Computed values

fcc argon
functional: PET-OMat-S+D3(BJ) (machine-learned potential)
cell volume (4 atoms): 156.6 Å³
volume per atom: 39.14 Å³

MoZnF6 (space group R-3, rhombohedral)
functional: DFT (r2SCAN)
unit cell volume (hexagonal axes, Z = 3): 315.2 Å³

ZrTiC2 (space group R-3m)
functional: DFT (PBE)
cell volume (hexagonal axes): 139.7 Å³
number of formula units Z: 3

InAl5PAs5 (space group Pmm2)
functional: N12
unit-cell volume: 272.2 Å³
number of formula units Z: 1

Pb2HfTiO6 (space group P4/mmm)
functional: r2SCAN+rVV10
volume of the unit cell: 129.5 Å³
number of formula units Z: 1

Cr2CN (space group Pmma, orthorhombic)
functional: DFT (r2SCAN)
volume of the conventional unit cell (Z = 2): 65.42 Å³

Hf2In4GeO12 (space group P1, triclinic)
functional: DFT (PBEsol)
unit cell volume: 226.0 Å³
number of atoms in the cell: 19
volume per atom: 11.90 Å³

vanadium diphosphide (space group C2/m, monoclinic)
functional: DFT (PBE)
volume of the unit cell (12 atoms): 165.1 Å³
volume per atom: 13.76 Å³

Ca2CrN3 (space group P-1)
functional: hybrid DFT (HSE06)
unit-cell volume (Z = 2): 162.3 Å³

Rh2ScSi2 (space group I4/mmm, tetragonal)
functional: SCAN
cell volume V (Z = 2): 151.7 Å³

Mg2Hg2S3Se (space group Pmm2, orthorhombic)
functional: DFT (r2SCAN)
unit cell volume (8 atoms): 200.8 Å³
volume per atom: 25.11 Å³

Ag16In15CmSe16S16 (space group P2, monoclinic)
functional: r2SCAN+rVV10
volume of the conventional unit cell (64 atoms): 1661 Å³

manganese(II) oxide (space group Cmc2_1, orthorhombic)
functional: DFT (r2SCAN)
unit cell volume (Z = 4): 102.7 Å³
volume per atom: 12.84 Å³

Rh2Ni2La3Ge4 (space group Immm, orthorhombic)
functional: DFT (r2SCAN)
cell volume (22 atoms): 438.7 Å³

MoWSb2Cl2 (space group P-6m2, hexagonal)
functional: rVV10
unit cell volume: 132.1 Å³
number of atoms in the cell: 6

NbAu2Se (space group R-3m, rhombohedral)
functional: vdW-DF3-opt2
cell volume V (hexagonal axes): 247.4 Å³
number of atoms in the cell: 12
volume per atom: 20.62 Å³

magnesium selenide (space group P4_2/mnm, tetragonal)
functional: rev-vdW-DF2
volume of the unit cell: 227.3 Å³
number of atoms in the cell: 8

RhAlW2 (space group Pmm2, orthorhombic)
functional: HSE12
conventional cell volume: 59.40 Å³
number of atoms in the cell: 4

BaCu2P2O8 (space group P-1, triclinic)
functional: DFT (r2SCAN)
unit cell volume: 725.9 Å³
number of formula units Z: 4

HfSiCl (space group P4/nmm, tetragonal)
functional: r2SCAN+rVV10
cell volume V (6 atoms): 111.8 Å³

MnTi2GeO6 (space group R3)
functional: r2SCAN+U
unit cell volume (hexagonal axes, 30 atoms): 351.3 Å³

Bi3VZrSb (space group Pnnm, orthorhombic)
functional: DFT (PBE)
cell volume V: 610.8 Å³
number of formula units Z: 4

Ni9Ti2Ge (space group R-3m, rhombohedral)
functional: DFT (r2SCAN)
unit cell volume (hexagonal axes): 405.7 Å³
number of atoms in the cell: 36

GeSi2N4 (space group P2_1/m, monoclinic)
functional: PET-MAD-S 1.6 (machine-learned potential)
unit-cell volume: 153.9 Å³
number of formula units Z: 2